Calculated properties

Na2NiFeF7 in Imma was studied in r2SCAN+U, where its shear modulus equals 36.1 GPa, its Young's modulus equals 91.6 GPa, its Poisson ratio equals 0.27, its density equals 3.54 g/cm³, its hydrostatic bulk modulus equals 65.7 GPa and its universal anisotropy index equals 0.17.

stibnite antimony trisulfide in No. 62 (ε_[001] = +0.75%, uniaxial) was studied in rev-vdW-DF2, where its hole mass (harmonic mean over directions) equals 0.852 m_e, its energy relative to the unstrained cell equals 0.181 meV/atom and its uniaxial stress, positive in tension equals 0.328 GPa.

Cs2Al2As2S in C2/m (at 6 GPa) was studied in r2SCAN+SOC, where its volume equals 25.6 Å³ per atom.

Within r²SCAN, a (110)-oriented L12 ZrIr$_3$ surface (half a plane of Ir termination above ZrIr) is found to have a work function of 4.39 eV.

MgZn$_3$S$_4$ in No. 215 was studied in r2SCAN+U, scaled to measurement, where its energy of Mn²⁺'s emission from r2SCAN+U equals 2.18 eV.

The (211) surface of HfGe in Pnma was studied in r²SCAN, where its surface energy equals 1.47 J/m².

LaYCu$_2$S$_4$ in No. 164 was studied in r²SCAN, where its mean electronic relative permittivity equals 5.101 and its long-wavelength refractive index (mean over directions) equals 2.258.

Fr3Na2F5 in I4/mmm was studied in r2SCAN with spin–orbit coupling, where its valence spin splitting equals 0.00 meV, its valence spin splitting coefficient α equals 0.00 eV Å, its conduction spin splitting equals 0.00 meV and its conduction spin splitting coefficient α equals 0.00 eV Å.

Within r²SCAN, Y$_3$ScS$_6$ in No. 148 is found to have a shear modulus of 27.2 GPa, a Young's modulus of 72.5 GPa, a Poisson ratio of 0.33, a density of 3.41 g/cm³, a hydrostatic bulk modulus of 72.4 GPa and a universal anisotropy index of 0.26.

A F dopant on a S site (F$_\text{S}$) in wurtzite-stannite Cu$_2$HgGeS$_4$ (crystallographic site 4b, atomic coordinates (0.23, 0.84, 0.14)) was studied in r2SCAN with HSE06 band edges, where its transition level above valence band (+1/-1) equals 1.01 eV and its transition level below conduction band (+1/-1) equals 0.17 eV.

The 189Os Mössbauer spectrum of hexagonal Laves phase YbOs$_2$ was studied in r²SCAN, where its mean isomer shift against a source of ¹⁸⁹Ir equals -1.53 mm/s.

NaSrYCl6 in P-31c was studied in r2SCAN+rVV10 shifted to the HSE06 gap, where its refractive index at 589 nm (across c) equals 1.70 and its refractive index at 589 nm (along c) equals 1.68.